First-principles data

cesium rhodium arsenide (CsRh₂As₂) [I4/mmm, #139] / DFT (r2SCAN) / magnetic moment per atom 0.00 μ_B/atom